Simulation summary

Within r2SCAN+rVV10, trigonal Na2La2Th5 in P-3m1 is found to have a conventional cell volume (9 atoms) of 299.9 Å³.
rhombohedral ordered Ga0.25Al0.75N in R3m was studied in vdW-DF, where its conventional cell volume (hexagonal axes, 24 atoms) equals 268.9 Å³.
Ca2ZnRu2 in C2/m was studied in PET-OMat-S (machine-learned potential), where its conventional cell volume equals 209.4 Å³ and its number of formula units Z equals 2.
Within PBE, cristobalite-type germanium dioxide in P41212 is found to have a conventional cell volume of 189.7 Å³ and a number of atoms in the cell of 12.